Computed values

Calculations on a sheet of CdMn2Br6 in P-31m (2 layers) with HSE yield a maximum atom-resolved spin moment of 4.566 Bohr magnetons. With r²SCAN, we obtain for Au$_5$V in #38 a maximum atom-resolved spin moment of 2.551 Bohr magnetons.